{"formula": "Ni2PtSe4", "sg": "Fd-3m", "xc": "r2SCAN", "ε2^inter(3 eV)": 11, "ε2^inter(5 eV)": 4.2}